Computed values

At the DFT-PBE level, Sr2TiNbSe6 in P4/mmm, no. 123 shows a unit cell volume (10 atoms) of 260.6 Å³.
At the GFN1-xTB (tight binding) level, In4P3As in Cm, no. 8 shows a volume of the conventional unit cell of 430.7 Å³, a number of formula units Z of 2 and a volume per atom of 26.92 Å³.
According to DFT (r2SCAN), Zn2SSe in P3m1, no. 156 has a unit cell volume of 169.0 Å³ and a number of formula units Z of 2.
According to PET-MAD-S 1.6 (machine-learned potential), ScGaN2 in P2/m, no. 10 has a volume of the conventional unit cell of 124.7 Å³ and a number of formula units Z of 3.
According to r2SCAN+rVV10, PbBi2O4 in I4/mmm, no. 139 has a unit cell volume (14 atoms) of 248.9 Å³.
At the DFT (r2SCAN) level, KRbAl2O4 in I-4 shows a unit cell volume of 239.2 Å³ and a number of formula units Z of 2.
At the hybrid DFT (HSE06) level, Ag2Zn2AlGaSe6 in P1, no. 1 shows a cell volume of 292.7 Å³ and a number of formula units Z of 1.
At the r2SCAN+U level, Gd7Cu16ZnO32 in P1, no. 1 shows a conventional cell volume (Z = 1) of 614.9 Å³.
According to rSCAN, K2Au2TiSe4 in C222, no. 21 has a unit cell volume (Z = 2) of 488.4 Å³.
At the DFT (r2SCAN) level, LiSbO3 in R-3c, no. 167 shows a cell volume (hexagonal axes) of 310.6 Å³, a number of atoms in the cell of 30 and a volume per atom of 10.35 Å³.
According to DFT (r2SCAN), NaRhF4 in Pnna, no. 52 has a volume of the conventional unit cell (24 atoms) of 322.8 Å³.
At the SevenNet-0 (machine-learned potential) level, La3RhNi2Sn3 in P-62m shows a unit-cell volume (Z = 1) of 203.0 Å³.
According to DFT-PBEsol, ZnHg3S4 in P63mc has a unit cell volume of 380.3 Å³, a number of formula units Z of 2 and a volume per atom of 23.77 Å³.
According to rev-vdW-DF2, Sc2InAlN4 in R3m, no. 160 has a cell volume (hexagonal axes, 24 atoms) of 265.8 Å³.
According to r2SCAN+rVV10, BiPt2Te3 in P-3m1, no. 164 has a cell volume V (12 atoms) of 304.6 Å³.
At the DFT (LDA) level, rock salt RbI shows a conventional cell volume of 358.7 Å³ and a number of atoms in the cell of 8.